Computed values

| Compound | Symmetry | Method | Result |
|---|---|---|---|
| C15 YCo2 | - | PBEsol | cell volume (Z = 8) 349.3 Å³ |
| Hf2TiSiC4 | #156 | HSE06 | volume of the conventional unit cell (8 atoms) 109.5 Å³ |